| Crystal | Symmetry | Method | Result |
|---|---|---|---|
| Zn17NbSc | No. 160 | r2SCAN meta-GGA | ħω_p 3.23 eV; vF,rms 4.75 ×10⁵ m/s; figure of merit ρ0λ 24.1 ×10⁻¹⁶ Ω m²; minimum plasma frequency 3.13 eV; maximum Drude plasma frequency 3.42 eV; best-axis ρλ 23.2 ×10⁻¹⁶ Ω m² |
| Pa2O4Se | No. 166 | r2SCAN meta-GGA | electron occupation of the 4p subshell per selenium atom 4.4; mean energy of the filled selenium 4p states measured from the valence band edge -1.73 eV |
| FeGaN8 | No. 2 | GGA-PBEsol | electronic DOS in a window of about ±0.4 eV centered on the Fermi energy 0.225 states/eV per atom; Voigt–Reuss–Hill shear modulus 152.3 GPa; polycrystalline Young's modulus (Hill) 373.9 GPa; Γ-point frequency of the computational cell's topmost phonon branch 1221 cm^-1; polycrystalline Poisson's ratio ν (Hill average) 0.227; polycrystalline longitudinal sound velocity 9.249 km s⁻¹ |
| Ga2Pt9Cr | No. 123 | r2SCAN meta-GGA | μ_0M_s 0.18 T; spin polarization P at the Fermi energy 34 % |